Computed values

## BaLa₂ZnO₅ (I4/mcm), potassium atom occupying a barium lattice site, in the growth regime where the defect forms most readily
r²SCAN with HSE06 band edges results
E_form at the VBM (q = +1): 1.07 eV
E_form at the VBM (q = 0): 1.17 eV
E_form at the VBM (q = -1): 1.66 eV

## BaAg₂S₂ (P3̄m1), hydrogen interstitial, in the growth regime where the defect forms most readily
r²SCAN with HSE06 band edges results
E_form at the VBM (q = +1): 0.21 eV
E_form at the VBM (q = 0): 2.14 eV
E_form at the VBM (q = -1): 3.16 eV

## hexagonal BN, tungsten atom occupying a boron lattice site, in the growth regime where the defect forms most readily
r²SCAN+rVV10 with HSE06 band edges results
E_form at the VBM (q = +3): 2.50 eV
E_form at the VBM (q = +2): 2.29 eV
E_form at the VBM (q = +1): 3.31 eV
E_form at the VBM (q = 0): 6.36 eV
E_form at the VBM (q = -1): 10.12 eV
E_form at the VBM (q = -2): 15.53 eV

## orthorhombic LaYO₃, antisite yttrium on the lanthanum sublattice, in the growth regime where the defect forms most readily
r²SCAN with HSE06 band edges results
remark: further charges may be stable
E_form at the VBM (q = 0): 0.52 eV